1. orthorhombic Ti2CN in #51: DFT-PBEsol volume of the conventional unit cell (8 atoms) 76.90 Å³
2. tetragonal PdIr3Sc2Si4 in #115: DFT-HSE06 volume of the conventional unit cell (10 atoms) 157.5 Å³
3. trigonal NbTi2NaS6 in #162: r2SCAN+rVV10 cell volume (10 atoms) 208.5 Å³, volume per atom 20.85 Å³
4. CsHgSiTe3 in P-1: r2SCAN+rVV10 unit-cell volume (Z = 2) 439.8 Å³
5. PrBi7Sn6O24 in P1: DFT-r2SCAN cell volume V 541.9 Å³, number of atoms in the cell 38
6. orthorhombic Zr2CaSO8 in #65: DFT-r2SCAN volume of the unit cell (Z = 2) 274.6 Å³, volume per atom 11.44 Å³
7. Li2CoTiO4 in P2/m: DFT-PBEsol unit-cell volume 68.36 Å³, number of formula units Z 1
8. trigonal Bi2Mg2Yb in #164: r2SCAN+rVV10 unit cell volume (5 atoms) 146.1 Å³, volume per atom 29.21 Å³
9. hexagonal InTi4O2S in #187: DFT-PBEsol cell volume V (Z = 1) 104.4 Å³
10. tetragonal Sn3Si5 in #121: vdW-DF-cx unit cell volume 327.4 Å³, number of formula units Z 2
11. tetragonal La2AsO2 in #139: WC volume of the conventional unit cell 210.0 Å³, number of atoms in the cell 10, volume per atom 21.00 Å³
12. Tl3Al3Se5Te in Cm: SevenNet-0+D3(BJ) (machine-learned potential) unit cell volume (24 atoms) 682.3 Å³
13. trigonal Ti2HfSiC4 in #156: TM unit cell volume (8 atoms) 103.3 Å³
14. trigonal SrMg2S3 in #164: PET-OMAD-S (machine-learned potential) volume of the conventional unit cell 121.0 Å³, number of formula units Z 1
15. monoclinic CaSbN in #11: GAM unit cell volume (Z = 2) 131.8 Å³
16. orthorhombic AlMgAsTe in #33: DFT-HSE06 volume of the unit cell 446.7 Å³, number of formula units Z 4
17. FeCoO2 in P-3m1: DFT-PBEsol unit cell volume 111.6 Å³, number of atoms in the cell 12
18. tetragonal Sn2MgScBa in #119: DFT-r2SCAN cell volume V (Z = 2) 301.4 Å³, volume per atom 30.14 Å³
19. AlN in P-6m2: DFT-r2SCAN conventional cell volume (Z = 1) 17.51 Å³
20. trigonal ordered HfSSe0.5Te0.5 in #156: DFT (LDA) unit cell volume 136.9 Å³, number of atoms in the cell 6, volume per atom 22.81 Å³
21. cubic CuAgLaCa in #216: DFT-PBEsol cell volume (16 atoms) 381.2 Å³
22. hexagonal ZrHf2N in #194: DFT-r2SCAN unit cell volume 139.8 Å³, number of atoms in the cell 8
23. tetragonal Au2KAs in #141: HSEsol volume of the conventional unit cell (16 atoms) 516.0 Å³
24. LuCoMnO4 in R3m: DFT-PBE cell volume (hexagonal axes) 255.2 Å³, number of atoms in the cell 21
25. cubic tetranickel nitride: revPBE volume of the conventional unit cell (Z = 1) 53.13 Å³
26. cubic AlAg2KF6 in #225: PET-MAD-S 1.6 (machine-learned potential) cell volume 586.1 Å³, number of formula units Z 4
27. trigonal CdCu3SbS5 in #143: r2SCAN+rVV10 cell volume 808.8 Å³, number of atoms in the cell 40
28. trigonal NbHf2O6 in #164: MACE-MPA-0 (machine-learned potential) volume of the unit cell 97.19 Å³, number of atoms in the cell 9
29. tetragonal Cd4S2SeTe in #82: DFT-HSE06 unit-cell volume 457.7 Å³, number of formula units Z 2
30. trigonal Pb3GeSn2 in #156: DFT-r2SCAN cell volume (Z = 1) 218.7 Å³
31. tetragonal Ga3In4Ba2Ge in #115: DFT-r2SCAN cell volume V (10 atoms) 264.9 Å³
32. trigonal RuVNbC in #164: DFT-PBEsol unit-cell volume (Z = 2) 98.84 Å³